Simulation summary

We ran r2SCAN+U on Sr3Ta2VO9 [P-3m1] and found that its average electron effective mass is 0.79 m0. We ran r2SCAN+rVV10, without spin-orbit coupling, over all directions on ScSnSe3 [P-31m] and found that its average electron effective mass is 0.79 m0. When Cu2SiSe3 [Cmc21] is calculated with r²SCAN, the average electron effective mass is 0.16 m0. When PaSbSe4 [C2/m] is calculated with r2SCAN+rVV10, the average electron effective mass is 3.50 m0. When Li3GaH6 [P21/c] is calculated with r²SCAN, the average electron effective mass is 0.57 m0. We ran GGA-PBEsol on pseudobrookite Ga2TiO5 and found that its average electron effective mass is 1.37 m0. We ran r²SCAN on CsNa2Cu3P2 [R-3m] and found that its average electron effective mass is 0.20 m0. We ran GGA-PBEsol on Al7P6Sb [Cm] (at 1 GPa) (remark: doubtful) and found that its average electron effective mass is 0.32 m0. We ran r²SCAN on PbB2ZrS6 [R-3] and found that its average electron effective mass is 0.48 m0. When C8H14N2O9 [P21] is calculated with r2SCAN+rVV10, the average electron effective mass is 6.30 m0. When Ba3Sc2Cu2O5S2 [I4/mmm] (-0.5% biaxial strain in the (110) plane) is calculated with r²SCAN, the average electron effective mass is 0.46 m0. When K2NiCl4 [P4/mmm] is calculated with LDA, the average electron effective mass is 1.09 m0. When SrBaNBr [R-3m] is calculated with r²SCAN, the average electron effective mass is 0.57 m0. We ran r²SCAN on CuCd2AlS4 [I-4] and found that its average electron effective mass is 0.19 m0. We ran r2SCAN+rVV10 on GaNH2 [P3m1] and found that its average electron effective mass is 0.31 m0. When Ba5N2SeS [Cm] is calculated with HSE06 (remark: doubtful), the average electron effective mass is 0.54 m0. We ran r2SCAN+rVV10 on Cs2Hg3S4 [Ibam] and found that its average electron effective mass is 0.33 m0. We ran r2SCAN+U on CaMoF5 [P21/c] and found that its average electron effective mass is 1.50 m0. When CsCuCdSe2 [Cmme] is calculated with r²SCAN, the average electron effective mass is 0.29 m0. We ran r²SCAN on BaCaSn [Pnma] and found that its average electron effective mass is 0.31 m0. When Cs2NaIrCl6 [Fm-3m] is calculated with GGA-PBEsol, the average electron effective mass is 0.63 m0. We ran SCAN on SnHfBr6 [C2/m] (remark: doubtful) and found that its average electron effective mass is 0.65 m0. When RbAg3Cd(CN)6 [P312] is calculated with r²SCAN, the average electron effective mass is 0.70 m0. When Nb3SI4Cl3 [P3m1] is calculated with r2SCAN+rVV10, the average electron effective mass is 2.80 m0. When MgCd3HgS5 [R3m] is calculated with GGA-PBEsol, the average electron effective mass is 0.10 m0. We ran rVV10 on C14H18Au2Cl4N2 [C2/m] (remark: doubtful) and found that its average electron effective mass is 1.26 m0. We ran rVV10 on CuAgAl2C2O2Cl8 [P1] (remark: doubtful) and found that its average electron effective mass is 4.03 m0. When Dy2(CO3)3 [I213] is calculated with r²SCAN, the average electron effective mass is 5.20 m0. When ZnIn2Se4 [P-42m] is calculated with GGA-PBEsol, the average electron effective mass is 0.11 m0. When Mn3SnO8 [P2] is calculated with r2SCAN+U, the average electron effective mass is 1.60 m0. We ran mBJ on Bi2Si2O7 [C2/m] (+1% (001) biaxial strain, out-of-plane dimension fixed) and found that its average electron effective mass is 0.84 m0. We ran r2SCAN+U+rVV10 on Mg4NiO4(OH)2 [P-3m1] and found that its average electron effective mass is 4.00 m0.